DFT results

CdZn3TeSe3 (Pm, monoclinic) by PET-MAD-S 1.6 (machine-learned potential) (remark: without LO-TO splitting) → highest zone-center phonon 215 cm⁻¹
Li2MnCl5 (Cm, monoclinic) by r2SCAN+U → magnetic moment 0.0 μB per atom
AlSi4As (Pmn21) by r2SCAN → bulk modulus 88 GPa
CoPdMnNi (R3m), 1 + 1 superlattice by SevenNet-l3i5 (machine-learned potential) → elastic Debye temperature 343.0 K
Sr2Ir2GaGe (P4mm) by r2SCAN → states at Fermi level with spin-orbit coupling 0.49 per eV per atom
MoSi2 on GaN(0001) by r2SCAN → interface energy 1.93 J/m²
La3Au3Si2 (Cmcm, orthorhombic) by r2SCAN → mean Bader charge (La) 1.60 e, mean Bader charge (Au) -1.27 e, mean Bader charge (Si) -0.50 e
HgZnGa4O8 (F-43m), temperature: 300, bands: hse06, carriers: electrons, doping: 19 by phonons at Γ and the response to a field (r2SCAN) → static permittivity, as AMSET was given it 12.6, polar phonon's effective energy 64 meV